Calculated properties

Q: What does GGA-PBEsol give for Fe5B2Si in I4/mcm?
A: The net moment per formula unit is 7.77 μB.

Q: What does r2SCAN+rVV10 give for Ir2Ca2Ge in Immm?
A: The magnetic moment is 0.00 μB/formula unit.

Q: What does PBEsol+SOC give for layered MnLiO2 (remark: not the ground state)?
A: The total moment μ_tot is 4.00 μB per formula unit.

Q: What does r2SCAN+D3 give for orthorhombic perovskite FeSmO3 (remark: in its own antiferromagnetic order; 4f moments left out)?
A: The net magnetic moment is 0.00 μB/formula unit.